First-principles data

According to r2SCAN+U, MgMn4O8 (R-3m) has an energy above the ground-state hull of 51 meV atom⁻¹ and a density of 4.15 g cm⁻³.
According to r²SCAN, alpha-B2O3 (P3_121, #152) has an energy above the ground-state hull of 0.0 meV atom⁻¹, an E_coh of 6.72 eV per atom and a density of 2.52 g cm⁻³. Experimentally, B2O3 (P3121) has a cohesive energy of 6.4718 eV per atom (hexagonal, 0 K) and a density of 2.56 g/cm³ (B2O3-I (hexagonal)).